Ta-Mn-Fe-Ru compound Ta$_2$MnFeRu$_4$ (No. 139) by DFT-LDA (remark: doubtful: it includes the strain energy of another functional's geometry) => mixing energy relative to TaMnRu$_2$ and TaFeRu$_2$ in the P4/mmm structure 45.42 meV per atom